Li3CoF5 in P21, monoclinic / derived from harmonic phonons (r2SCAN+U, with PBEsol+U's Born charges) / harmonic heat capacity per volume at 298 K by r2SCAN+U 3.70 MJ/(m³·K)